Simulation summary

When the cubic GaN (110) surface (terminated by GaN over GaN) is calculated with DFT-r2SCAN, the surface energy is 2.0 J/m2.
When the Cr3S4-type Co3Se4 (30-1) surface is calculated with DFT-r2SCAN, the work function is 5.2 eV.
When tetragonal La2Co3RuAs4 (space group #115) is calculated with DFT-r2SCAN, the quadrupole coupling size (Ru) is 29.5 MHz and the highest NQR line (Ru) is 8.85 MHz.
We ran r2SCAN+D3(BJ) on the point defect Cd_{In} (next to 4 As) in monoclinic In5As3S3 (space group #6) (on 1 of 15 sublattice sites) (remark: doubtful: the moment doesn't fit the electron count, so bands are partly filled on this k-mesh) and found that its calculated widest gap near the Fermi level is 0.435 eV and its calculated gap between filled and empty levels is 0.000 eV.
When monoclinic Cr2MoF8 (space group #12) is calculated with r2SCAN+U, the electrons per atom (filled shells, Cr 3d) is 4.0, the band centre from the Fermi level (filled shells, Cr 3d) is -3.48 eV, the electrons per atom (filled shells, Mo 4d) is 3.8, the band centre from the Fermi level (filled shells, Mo 4d) is -4.23 eV, the electrons per atom (filled shells, F 2p) is 5.6 and the band centre from the Fermi level (filled shells, F 2p) is -6.47 eV.
We ran r2SCAN+rVV10 on orthorhombic C3H4BrN3O3Pb (space group #33) and found that its bulk over shear modulus is 2.53, its longitudinal sound speed is 3.23 km/s, its transverse sound speed is 1.64 km/s, its mean sound speed is 1.84 km/s, its Debye temperature is 238 K and its minimum lattice thermal conductivity is 0.68 W/(m K).
We ran DFT-r2SCAN on orthorhombic Pd14ZnAs (space group #38) and found that its plasma frequency is 3.09 eV, its rms Fermi velocity is 2.26 ×10⁵ m/s, its resistivity times mean free path is 13.3 ×10⁻¹⁶ Ω m², its lowest plasma frequency is 2.77 eV, its highest plasma frequency is 3.31 eV and its resistivity times mean free path along best axis is 12.2 ×10⁻¹⁶ Ω m².
We ran r2SCAN+rVV10 on orthorhombic ordered Cs0.5Li0.5AcS2 (space group #63) and found that its energy above hull is 9 meV/atom, its cohesive energy is 4.97 eV/atom, its density is 4.99 g/cm³ and its formation energy with spin-orbit coupling is -2.170 eV/atom.
When cubic Ce6Mg23Sb (space group #225) is calculated with DFT-r2SCAN, the formation energy is -0.2 eV/atom.
When tetragonal ScHfZn2 (space group #123) is calculated with DFT-r2SCAN, the mean interband ε2 from 800 to 2500 nm is 18.
We ran DFT-r2SCAN on cubic CrS2 (space group #205) (remark: doubtful) and found that its spin polarisation near the Fermi level is 21.44 %.
We ran DFT-r2SCAN on tetragonal VCr2B2 (space group #127) and found that its interband ε2 (0.5 eV) is 64, its interband ε2 (0.75 eV) is 42, its interband ε2 (1 eV) is 36, its interband ε2 (1.25 eV) is 30, its interband ε2 (1.5 eV) is 27 and its interband ε2 (2 eV) is 27.
We ran DFT-r2SCAN on trigonal Pm6NiSi2S14 (space group #143) (remark: 4f levels left out) and found that its calculated least direct gap is 1.98 eV.
When hole carriers in orthorhombic Ag2HgSI2 (space group #36) is calculated with r2SCAN with spin–orbit coupling, the Seebeck coefficient at 900 K (doping 1e+18 per cm³) is 733 μV/K, the Seebeck coefficient at 900 K (doping 1e+19 per cm³) is 535 μV/K, the Seebeck coefficient at 900 K (doping 1e+20 per cm³) is 339 μV/K and the Seebeck coefficient at 900 K (doping 1e+21 per cm³) is 157 μV/K.
We ran DFT-PBEsol on rhombohedral NaAgCl6 (space group #148) (remark: without LO-TO splitting) and found that its highest zone-center phonon frequency is 312 cm-1.
We ran DFT-PBEsol on trigonal ordered Ba0.5Ca0.5CdAg (space group #164) (in the BaCaAu2Ag2 lattice) (remark: doubtful) and found that its Drude plasma energy (along c) is 2.944 eV and its resistivity times mean free path, ρλ (along c) is 28.01 10⁻¹⁶ Ω m².
We ran DFT-r2SCAN on AgScPuS4 (space group Imma) and found that its electron mass (along c) is 23 m_e, its electron mass (along b) is 31 m_e and its electron mass (along a) is 48 m_e.
We ran r2SCAN+D3(BJ) on trigonal ZnGa2SiO6 (space group #164) (in the ZnGa2GeO6 lattice) and found that its mean distance to the nearest neighbour is 1.867 Å and its mean distance from the Si site to its 6 nearest neighbours is 1.917 Å.
When monoclinic Ni2Cu3Zn4 (space group #12) is calculated with DFT-r2SCAN, the reflectance (450 nm) is 51 %, the reflectance (550 nm) is 56 %, the reflectance (633 nm) is 64 % and the reflectance (650 nm) is 66 %.
We ran DFT-r2SCAN on CaBiTaO6 (space group P-31c) and found that its mean electron effective mass is 0.76 m_e.
When the point defect H_{i} in monoclinic ordered SnTe0.5S1.5 (space group #12) (growth conditions giving the lowest defect formation energy) is calculated with r2SCAN+rVV10 with HSE06 band edges, the formation energy with Fermi level at valence band top (charge +1) is 0.21 eV, the formation energy with Fermi level at valence band top (charge 0) is 1.24 eV and the formation energy with Fermi level at valence band top (charge -1) is 2.80 eV.
When Mg2IrCu3 (space group R-3m) is calculated with mBEEF, the density of states within about 0.2 eV of the Fermi level is 0.419 states/eV per atom.
When YLuSi2O7 (space group C2) (on the lattice of YLuGe2O7) is calculated with HSE06+BSE (remark: doubtful), the binding energy of the lowest direct exciton is 0.840 eV, the energy of the lowest bright exciton is 5.454 eV and the refractive index at 589 nm with excitons is 1.840.
We ran r2SCAN+rVV10 with HSE06 band edges on the hexagonal BN(0001)/rhombohedral RbSmS2(0001) heterojunction (remark: 4f levels left out) and found that its valence offset (film less substrate) is -3.27 eV and its conduction offset (film less substrate) is -0.84 eV.
When rhombohedral CaHgO2 (space group #166) is calculated with DFT-HSE06, the calculated least direct gap is 4.21 eV and the calculated band gap with spin-orbit coupling is 3.70 eV.
We ran DFT-HSE06 on the trigonal Ba2SnTe3 (11-20) surface (space group #164) (thickness t = 9.5 Å) and found that its surface energy is 0.3 J/m2.
When tetragonal BiCoIrO6 (space group #102) is calculated with r2SCAN+U, the rms displacement at 298 K (Bi, c) is 0.053 Å, the rms displacement at 298 K (Bi, perpendicular to c) is 0.065 Å, the rms displacement at 298 K (Co, c) is 0.057 Å, the rms displacement at 298 K (Co, perpendicular to c) is 0.071 Å, the rms displacement at 298 K (Ir, c) is 0.048 Å and the rms displacement at 298 K (Ir, perpendicular to c) is 0.054 Å.
When trigonal VTa2 (space group #164) (in the VMo2 lattice) is calculated with optB88-vdW, the calculated band gap is 0.0 eV.
We ran DFT-r2SCAN on rhombohedral Ca3BiO6 (space group #148) and found that its elastic constant (C15) is -9.7 GPa.
We ran DFT-r2SCAN on monoclinic KPO3 (space group #14) and found that its electron mass (at 2° from [10−1]) is 0.58 m_e and its electron mass (across that direction) is 0.53 m_e.
We ran r2SCAN with spin–orbit coupling on Sc4CoIr2 (space group R-3m) and found that its magnetic anisotropy constant is 2.15 MJ/m³.
We ran DFT-r2SCAN on cubic KSrCoH6 (space group #216) and found that its volume is 12 Å³/atom.